Computed values

Mg2GaGe2P5 (No. 20) | the study of doping limits (r²SCAN, against HSE06's band edges) | p-type doping limit above the VBM: 0.81 eV | n-type doping limit below the conduction band minimum: 0.78 eV | lower of the n-type and p-type doping limits: 0.78 eV
Zn4N (No. 221) | r²SCAN+rVV10 | V/N: 14 A^3/atom